DFT results

trititanium aluminide (Ti3Al) (space group P63/mmc), under an applied pressure of 4.5 GPa by PET-OMAD-S (machine-learned potential) => entropy at 298.15 K 99.72 J/(mol K)